DFT results

According to GGA-PBEsol, Fe3Co8Pd (space group P2/m) (-2% biaxial strain in the (010) plane) has a V/N of 10.8 Å³ per atom.
At the r²SCAN level, BaPb2BrF5 (space group P4/nmm) shows a V/N of 19.2 Å³ per atom.
According to r²SCAN, Cu3Zn2S4 (space group Pm) has a V/N of 17.7 Å³ per atom.
According to PET-MAD-S 1.6 (machine-learned potential), ordered Ga0.25Sc0.25Al0.5N (space group R-3m) has a V/N of 9.2 Å³ per atom.